Calculated properties

Compound & Space group & Functional & Result \\
\hline
Cs$_{2}$SiZn & Cmcm & SCAN & volume of the unit cell 603.3 Å³; number of atoms in the cell 16 \\
N$_{4}$VW$_{3}$ & P3m1 & GGA-PBEsol & unit cell volume 90.29 Å³; number of atoms in the cell 8; volume per atom 11.29 Å³ \\
NSbZr$_{2}$ & P6$_{3}$/mmc & r²SCAN & volume of the unit cell 139.9 Å³; number of atoms in the cell 8 \\
SrGe2 & P-3m1 & r²SCAN & unit cell volume (3 atoms) 76.20 Å³; volume per atom 25.40 Å³ \\